compound & symmetry & system & experimental value & theory & result \\
\hline
KYTe$_2$ & R-3m & T = 300 K & - & r²SCAN+rVV10 & median mean free path Λ of thermal energy carriers 19 nm; κ-weighted median phonon speed 1.6 km/s; median lifetime of heat-carrying phonons 12 ps \\
Mn2GaV2Se8 & Imm2 & - & - & r²SCAN & electric field gradient V$_{zz}$ at Mn 1.33 ×10²¹ V/m²; EFG asymmetry (Mn) 0.32; unsigned quadrupole coupling constant (QCC) of Mn 10.6 MHz; highest zero-field quadrupole resonance frequency of the Mn nuclei 3.12 MHz; electric field gradient V$_{zz}$ at Ga 1.83 ×10²¹ V/m²; EFG asymmetry (Ga) 0.93 \\
CsCl-type ZrRu & - & - & formation enthalpy = -150 kJ/mol, or -0.79 eV/atom (calorimetry) & rev-vdW-DF2 & formation energy -0.67 eV per atom \\
Ga$_2$AlAs$_2$Sb & P3m1 & - & - & WC & volume 25.3 Å³ per atom \\